Simulation summary

- KBSi2O6 (P212121): r2SCAN+D3(BJ)-ATM conventional cell volume (40 atoms) 483.5 Å³, volume per atom 12.09 Å³
- Cu7Ag (P-1, No. 2): r²SCAN conventional cell volume (8 atoms) 97.68 Å³